{"compound": "Zr4GaAsN2", "space_group": "P-6m2", "method": "r²SCAN", "states at the Fermi level [per eV per atom]": 0.36}
{"compound": "beta-zirconium nitride chloride", "method": "r2SCAN+rVV10", "nearest neighbours (Zr–N) [Å]": 2.13, "nearest neighbours (Zr–Cl) [Å]": 2.75}
{"compound": "Rb₃Ce₂USe₆", "space_group": "C2/m", "method": "r2SCAN+rVV10", "energy above hull [meV/atom]": 0.0, "cohesive energy [eV/atom]": 4.67, "density [g/cm³]": 5.28, "formation energy with spin-orbit coupling [eV/atom]": -1.872}
{"compound": "TiTaPd₆", "space_group": "P4/mmm", "method": "r2SCAN with spin–orbit coupling", "orbital moments (spins along c, Ti) [μB]": 0.023}